amorphous Co60Y22Fe18 by DFT-r2SCAN (remark: a learned potential made the glass) => mass density ρm 7.10 g/cc